Computed values

Formula; Symmetry; Method; Unit cell volume [Å³]; Number of formula units Z; Volume per atom [Å³]
Ag2Au3Sn; P1; r2SCAN; 109.8; 1; 18.30